DFT results

Crystal & Symmetry & Method & Result \\
\hline
Cd4Hg3S6Se & R3m & PET-OMat-S+D3(BJ) (machine-learned potential) & volume of the conventional unit cell (hexagonal axes, 42 atoms) 1092 Å³ \\
ordered Hf0.5Zr0.5O2 & Cmmm, No. 65 & LDA & unit-cell volume 146.8 Å³; number of atoms in the cell 12 \\
scandium iridium boride ScIr3B2 & P6/mmm, No. 191 & r²SCAN & unit cell volume 77.23 Å³; number of atoms in the cell 6 \\
thallium silver indium telluride Tl2Ag3InTe4 & Pmn2_1, No. 31 & PBEsol & unit cell volume (Z = 2) 574.0 Å³ \\
intermetallic V4Mo3 & R-3m, No. 166 & r2SCAN+SOC & unit cell volume (hexagonal axes) 297.5 Å³; number of atoms in the cell 21 \\
intermetallic Ta2NiPd11Al2 & I4/mmm, No. 139 & PBEsol & unit cell volume 459.4 Å³; number of formula units Z 2 \\
cesium sodium magnesium antimonide CsNaMg2Sb2 & C2/m, No. 12 & r²SCAN & cell volume V 390.5 Å³; number of formula units Z 2 \\
GaAl2BP4 & R3m & r²SCAN & unit cell volume (hexagonal axes, 24 atoms) 439.2 Å³ \\
gallium sulfide GaS & P6_3mc, No. 186 & LDA & cell volume V 332.5 Å³; number of atoms in the cell 16 \\
K2ScTlI6 & R3 & r²SCAN & unit cell volume (hexagonal axes, 30 atoms) 1358 Å³ \\
β-FeB & Pnma, No. 62 & SevenNet-l3i5 (machine-learned potential) & unit-cell volume 63.96 Å³; number of atoms in the cell 8 \\
intermetallic TaW5Cr & Fmm2, No. 42 & PBEsol & cell volume V 429.8 Å³; number of formula units Z 4 \\
ZrSi3CGe3 & Pmm2, No. 25 & HSE06 & volume of the conventional unit cell 157.0 Å³; number of atoms in the cell 8 \\
La3Pt2NiIn3 & P-62m & PBEsol & unit cell volume 203.7 Å³; number of atoms in the cell 9 \\
BaSeCl & Immm, No. 71 & PBEsol & unit cell volume (12 atoms) 391.0 Å³; volume per atom 32.58 Å³ \\
SbB4N5 & I-4, No. 82 & SevenNet-l3i5 (machine-learned potential) & unit cell volume 149.2 Å³; number of formula units Z 2 \\
cesium scandium protactinium sulfide CsSc2PaS4 & P6_3/mmc, No. 194 & r²SCAN & cell volume 354.6 Å³; number of atoms in the cell 16 \\
InGaAsSb & Cc & PET-OMAD-S (machine-learned potential) & volume of the conventional unit cell 451.2 Å³; number of formula units Z 4; volume per atom 28.20 Å³ \\
intermetallic Pr3Sn & Pm-3m, No. 221 & LDA+U & volume of the conventional unit cell (Z = 1) 121.6 Å³ \\
osmium iron carbide Os2Fe3C & P4_12_12, No. 92 & PBE & unit cell volume (Z = 4) 275.0 Å³ \\
FeSi-type RuSi & P213 & PBEsol & unit cell volume 103.2 Å³; number of atoms in the cell 8 \\
FrZn2F6 & P-31m & r²SCAN & unit cell volume (9 atoms) 163.7 Å³ \\
intermetallic AgAuIn2Bi2 & F222, No. 22 & optB88-vdW & volume of the conventional unit cell (24 atoms) 616.9 Å³ \\
calcium magnesium iron oxide CaMg2Fe2O5 & Cm, No. 8 & PBE+U & unit cell volume 217.8 Å³; number of atoms in the cell 20; volume per atom 10.89 Å³ \\